First-principles data

spinel Mn ferrite [Fd-3m, no. 227], Pt at the Fe position (Pt_Fe), 1 of 8 replaced by HSE06 hybrid DFT -> density of states within about 0.4 eV of the Fermi level 0.013 states/eV per atom, net spin moment of the cell 54 μB, largest spin moment on one atom 4.317 μB
In2AlSb3 [Cmcm] by r2SCAN meta-GGA (remark: doubtful: it relaxed to a cell whose proportions differ from the given one's by over 8%) -> density of states within about 0.4 eV of the Fermi level 0.508 states/eV per atom, energy relative to the I4/mmm order -6.890 meV/atom
tetragonal Rh2AgSi [P4/mmm, no. 123], Al at the Si position (Al_Si), 1 of 8 replaced by r2SCAN meta-GGA -> density of states within about 0.4 eV of the Fermi level 0.471 states/eV per atom
trigonal Zr6RhSb2 [P31m, no. 157], neutral native Rh interstitial (Rh_i), calculated in a cell of 27 atoms by HSE06 hybrid DFT -> density of states within about 0.4 eV of the Fermi level 0.543 states/eV per atom
orthorhombic TiMoGe [Pnma, no. 62], uniaxial strain ∥ [010]: +2%, transverse dimensions constant by TASK -> density of states within about 0.4 eV of the Fermi level 0.464 states/eV per atom
rhombohedral Mo3IrPtAl3 [R3, no. 146], neutral Ir vacancy (V_Ir), calculated in a cell of 32 atoms by DFT (PBEsol) -> density of states within about 0.4 eV of the Fermi level 0.763 states/eV per atom
monoclinic Ir8Ni3 [C2/m, no. 12], at 2.5 GPa by WC -> density of states within about 0.4 eV of the Fermi level 1.186 states/eV per atom
orthorhombic ordered W3Se0.5S1.5 [Amm2, no. 38] by rVV10 -> density of states within about 0.4 eV of the Fermi level 0.782 states/eV per atom, energy of mixing from W3S2 and W3Se2 in the I4/mmm structure 2.461 meV/atom